Simulation summary

Calculations on Lu2(CN2)3 [R-3c] with r²SCAN yield a crystallographic density Dx of 4.67 g/cm3, a formation energy ΔEcp relative to the most competing phases of -158 meV per atom and a cohesive energy of the solid of 6.39 eV atom⁻¹.
Calculations on hexagonal MnRhGe [P6_3/mmc] with r²SCAN yield a Vzz at the Ge nucleus of 12.2 ×10²¹ V/m², a Ge quadrupolar asymmetry parameter ηQ of 0.00, a size of the Ge NMR quadrupolar coupling CQ of 57.6 MHz and a highest ν_NQR(Ge) of 9.60 MHz.
With r²SCAN, we obtain for the (11-21) face of hexagonal ThNi2H6 [P6/mmm] (spin polarisation off) a WF of 3.5 eV.
With HSE, we obtain for the (110) face of tetragonal SrCaO2 [P4/mmm] (7.4 Å thick) a ⟨dNN⟩ of 2.419 Å, a z_max − z_min of the slab's atomic positions of 5.117 Å and a shortest nearest-neighbor distance of 2.337 Å.